HSE06 gives LiCo4AlO8 (space group F-43m) a computed min. direct gap of 4.01 eV.
HSE06 gives TiSi3Se4S4 (space group P-4) a computed min. direct gap of 2.26 eV.
HSE06 gives Cu₂TeBr₆ (space group R-3) a computed min. direct gap of 2.39 eV.
HSE06 gives FrLiMgI₄ (space group Ama2) a computed min. direct gap of 4.91 eV.
r2SCAN+U gives LiAg₂CoF₆ (space group I4/m) (spin polarisation off) a computed min. direct gap of 2.40 eV.
r2SCAN+U gives CuCrO(PO₄) (space group C2/c) a computed min. direct gap of 1.09 eV.